Calculated properties

molybdenum monophosphide [P6₃/mmc] by DFT-PBEsol → unit cell volume (Z = 4) 113.1 Å³
AlGa₃S₄I₄ [Cm] by PET-OMAD-S+D3(BJ) (machine-learned potential) (remark: doubtful: it relaxed to a cell whose proportions differ from the given one's by over 8%) → unit-cell volume 629.0 Å³, number of formula units Z 2
Ba2CdSe2F2 [P-4m2] by DFT-PBEsol → cell volume 169.6 Å³, number of formula units Z 1, volume per atom 24.23 Å³
BeZn₂P₂ [P4₂/nmc] by r²SCAN+rVV10 → conventional cell volume (10 atoms) 160.1 Å³
Ti₆SiAs [Pm3̄] by r²SCAN-L → unit-cell volume 124.8 Å³, number of formula units Z 1, volume per atom 15.60 Å³
Re4Se5S3 [Cm] by rev-vdW-DF2 → cell volume V 471.2 Å³, number of atoms in the cell 24
CuP₂BiSe₆ [R3̄] by PET-OMAD-S+D3(BJ) (machine-learned potential) → volume of the conventional unit cell (hexagonal axes) 1358 Å³, number of atoms in the cell 60
InGa₃As₄ [Amm2] by PET-OMAD-S+D3(BJ) (machine-learned potential) → conventional cell volume 373.3 Å³, number of formula units Z 2